NbCo2Ir [P4/mmm] by r²SCAN → mean local plus induced spin moment per Co atom 0.80 μB